DFT results

r2SCAN+rVV10 gives BiK4Na2P (P-6m2) an electrons per atom (filled shells, K 3p) of 6.0, a band centre from the valence band top (filled shells, K 3p) of -14.91 eV, an electrons per atom (filled shells, Bi 6s) of 1.8, a band centre from the valence band top (filled shells, Bi 6s) of -9.29 eV, an electrons per atom (filled shells, Bi 6p) of 4.8 and a band centre from the valence band top (filled shells, Bi 6p) of -0.67 eV.
r2SCAN+DMFT at 600 K with no U on the anions predicts that Ti2AlN (P63/mmc) has a weight of the conductivity under 0.5 eV by DMFT, as a share of the bands' of 96 %, a daylight transmittance of a metal's 10 nm film by DMFT of 23 %, a solar absorptance of a flat surface by DMFT of 46.9 %, an absorption coefficient at 5000 nm by DMFT of 35.8 per μm, a reflectance at 5000 nm by DMFT of 92 % and a paramagnet's gap in DMFT's optics of 0.0 eV. In the lab, it shows a band gap of 0 eV (MAX phase, a metal, no gap).
r2SCAN+rVV10 gives GeRuSc (P-62m) a net magnetic moment of 0.00 μB/atom.
r2SCAN+rVV10 predicts that MgAl2O4(100) (Fd-3m) on an AgBr(100) (Fm-3m) substrate has a shortest distance across of 2.14 Å.
DFT-r2SCAN gives Ga8SnZn2 (Cmmm) a wavelength (dip in reflectance) of 430 nm and a reflectance (dip in reflectance) of 74 %.
r2SCAN+rVV10 gives Cd2STe (P-4m2) (for T = 300 K) a frequency below which heat is carried in 100 nm grains (50%) of 37 cm-1 and a frequency below which heat is carried in 100 nm grains (90%) of 90 cm-1.
r2SCAN+rVV10 predicts that NbTe2(20-1) (C2/m) on a Bi2Te3(0001) (R-3m) substrate has a shortest distance across of 3.61 Å and an interface dipole of 0.194 eV.
r2SCAN+rVV10 gives Ca2SeTe (P4/mmm) a hole mass (in the ab plane) of 0.58 m_e and a hole mass (along c) of 0.76 m_e.
DFT-r2SCAN gives the (1 1 1) surface plane of potassium hexafluoronickelate(IV) (K2NiF6) (Fm-3m) (14.0 Å slab) a surface ionization energy of 8.14 eV.
DFT-r2SCAN gives the (211) surface of Fe3Rh (P4/mmm) a surface energy of 2.65 J/m2.
r2SCAN+U gives In3MnO6 (R-3) a hole mass (in the ab plane) of 4.8 m_e and a hole mass (along c) of 12 m_e.
DFT-r2SCAN gives IrSbTe (P213) a mean longitudinal polar phonon of 24 meV.
r2SCAN+rVV10 gives silicon aluminum zirconium oxynitride glass (Si0.81Al0.12Zr0.07O0.496N0.963) (remark: a learned potential made the glass) a density of 3.15 g/cm³.
r2SCAN+rVV10 with HSE06 band edges predicts that Fm-3m MgS(100) on I4/mmm Ba2ZrS4(001) has a valence offset (film less substrate) of -0.229 eV and a conduction offset (film less substrate) of 2.24 eV.
DFT-r2SCAN predicts that Ce2CoGe (P21/m) has a quadrupole coupling size (Ge) of 12.8 MHz and a highest NQR line (Ge) of 2.14 MHz.
DFT-r2SCAN gives Pt7Ag (Fm-3m) a nearest neighbours (Pt–Ag) of 2.79 Å and a nearest neighbours (Pt–Pt) of 2.79 Å.